Calculated properties

Ir by rev-vdW-DF2 → conventional cell volume 57.32 Å³, number of atoms in the cell 4
Hf$_5$O$_7$F$_6$ (Pmma) by HSE06 hybrid DFT → conventional cell volume (36 atoms) 491.8 Å³